Computed values

| formula | symmetry | method | result |
|---|---|---|---|
| Hf2WMn3 | R-3m | r2SCAN | μ$_{0M}$ 0.46 T; Fermi-level spin polarization 35 % |
| rhombohedral SrAgF$_6$ (strontium silver fluoride) | R-3m | r2SCAN | μ$_{0M}$ 0.11 T; Fermi-level spin polarization 100 % |
| Nb4VO12 | P1 | r²SCAN+U | μ$_{0M}$ 0.054 T |
| LiCe3SiS7 | P63 | r2SCAN | μ$_{0M}$ 0.13 T |